{"compound": "R-3m Bi4Se3 (0001)/P4/nmm SmSF (001) stack", "method": "r2SCAN+rVV10", "shortest distance across [Å]": 3.39, "interface dipole [eV]": -0.57}
{"compound": "Hf4C2TeSe", "space_group": "R3m", "system": "1 + 1 superlattice", "method": "HSE06", "volume [Å³ per atom]": 16.6}
{"compound": "Rb2MgNp3O12", "space_group": "R-3m", "method": "r2SCAN", "electron mass (in the ab plane) [m_e]": 41}
{"compound": "WRu3Al2", "space_group": "P4/mmm", "system": "-1% biaxial strain parallel to (100)", "method": "PBEsol", "lowest optical phonon at the zone centre (negative if imaginary) [cm⁻¹]": 110.5}
{"compound": "CuH10C10P2O2I", "space_group": "C2", "method": "HSE06", "electronic permittivity": 3.39, "refractive index": 1.84, "birefringence": 0.261, "reflectance below the gap": 0.088, "electronic polarisability [Å³ per formula unit]": 33.3}
{"compound": "Ba3Pd6Sb2As", "space_group": "P-3m1", "method": "r2SCAN+rVV10", "mean Bader basin volume (Ba) [Å³]": 27.9, "mean Bader basin volume (Pd) [Å³]": 22.1, "mean Bader basin volume (Sb) [Å³]": 38.0, "mean Bader basin volume (As) [Å³]": 16.3}
{"compound": "CMo2", "space_group": "P-3m1", "system": "+0.75% biaxial strain parallel to (10-10)", "method": "PBEsol", "density of states within about 0.2 eV of the Fermi level [states/eV per atom]": 0.483, "mean Fermi velocity [10⁵ m/s]": 6.283, "energy relative to the unstrained cell [meV/atom]": 2.360, "mean in-plane stress, positive in tension [GPa]": 4.163}
{"compound": "Pd5Al2Ge", "space_group": "Pbam", "method": "r2SCAN", "calculated band gap [eV]": 0.00}